Formula & Symmetry & Functional & Strongest infrared line [cm-1] & Strongest infrared line's intensity [km/mol] & Total infrared intensity [km/mol] & Highest polar longitudinal frequency [cm-1] \\
\hline
NH$_4$V$_3$O$_7$ & No. 2 & r2SCAN+U+rVV10 and HSE06 & 499 & 3437 & 15202 & 3463 \\
MgZr4O9 & C2/m & r2SCAN & 347 & 2126 & 14682 & 792 \\
kappa-Ga2O3 & Pna21 & r2SCAN & 456 & 238 & 3405 & 778 \\
Ag$_6$Mo$_2$O$_7$ClF$_3$ & No. 156 & r2SCAN & 788 & 4837 & 9266 & 854 \\
Ag$_2$CuF$_6$ & No. 14 & PBEsol+U & 452 & 538 & 2095 & 529 \\
zinc-blende GeSi & F-43m & r2SCAN & 416 & 3.58 & 3.58 & 416 \\
MgFe$_2$PdO$_6$ & No. 146 & r2SCAN+U and HSE06 & 504 & 2188 & 9010 & 690 \\
dithulium trisulfide & No. 167 & r2SCAN & 234 & 1019 & 2576 & 340 \\
Ba$_2$CaB$_6$O$_{12}$ & No. 148 & r2SCAN & 1416 & 6625 & 16346 & 1525 \\
Ba$_3$Ga$_3$N$_5$ & No. 15 & r2SCAN & 428 & 2737 & 10882 & 682 \\
FeCrV$_2$O$_8$ & No. 12 & r2SCAN+U and HSE06 & 624 & 2757 & 14543 & 1049 \\
silver(I) tricyanomethanide & No. 46 & r2SCAN+rVV10 and r2SCAN & 2228 & 1019 & 2025 & 2299 \\
CuCo(PO4)2 & P21/m & r2SCAN+U and HSE06 & 882 & 3391 & 13565 & 1209 \\
Co$_2$(TeO$_3$)Cl$_2$ & No. 11 & r2SCAN+U+rVV10 and HSE06 & 696 & 825 & 3842 & 790 \\
β-strontium carbodiimide & - & r2SCAN & 2040 & 3340 & 4130 & 2187 \\
CuNi$_2$(PO$_4$)$_2$ & No. 14 & r2SCAN+U and HSE06 & 963 & 1780 & 8125 & 1165 \\
Cu4FeGe2S7 & C2 & r2SCAN and PBEsol+U & 385 & 344 & 2509 & 394 \\
Sc$_2$Ti$_4$O$_9$ & No. 9 & r2SCAN+U and HSE06 & 321 & 1342 & 17348 & 735 \\
ZrPN3 & #15 & r2SCAN & 949 & 2227 & 9276 & 1150 \\
Ba2DySbO6 & Fm-3m & r2SCAN & 615 & 3083 & 8226 & 713 \\
C2H4AgN5O5 & Cc & r2SCAN+rVV10 and r2SCAN & 1708 & 1895 & 9917 & 3460 \\
AlPSe4 & P-42c & r2SCAN+rVV10 and r2SCAN & 364 & 1144 & 1497 & 480 \\
GdScS$_3$ & No. 62 & r2SCAN and PBEsol & 235 & 745 & 3682 & 377 \\
P$_2$S$_7$ & No. 14 & r2SCAN+rVV10 and r2SCAN & 674 & 1000 & 2431 & 706 \\
bismuth sesquioxide & No. 60 & r2SCAN & 245 & 1140 & 4910 & 595 \\
CaCoFeF6 & P42nm & r2SCAN+U and HSE06 & 399 & 774 & 2258 & 529 \\
SrCa$_2$SnTe$_4$ & No. 10 & r2SCAN+rVV10 and r2SCAN & 151 & 352 & 2331 & 217 \\
C$_6$H$_3$Li$_2$N$_3$O$_7$ & No. 4 & r2SCAN+rVV10 and r2SCAN & 1085 & 1403 & 10814 & 3196 \\
Fe(SeO$_4$)F & No. 15 & r2SCAN+U and HSE06 & 853 & 1134 & 5132 & 975 \\
Nd3CuGeS7 & P63 & r2SCAN & 247 & 1842 & 4684 & 437 \\
langasite-type barium tantalum gallium silicate & - & r2SCAN & 870 & 2255 & 17315 & 1028 \\
Ba$_3$In$_2$WO$_9$ & No. 71 & r2SCAN & 596 & 1634 & 15369 & 823 \\